Calculated properties

MnCrB2 (space group Amm2) | DFT-HSE06 | unit cell volume (Z = 2) 69.48 Å³
C2 Fe2 O7 (space group C2/c) | r²SCAN+U+rVV10 | unit cell volume (Z = 4) 540.3 Å³